Computed values

Task: estimate the r2SCAN meta-GGA result for a (0 1 0)-oriented surface of CoFe<sub>3</sub>Ni<sub>6</sub> [P2<sub>1</sub>/m].
Answer: meta-GGA (r2SCAN) adsorption energy for *F -0.411 eV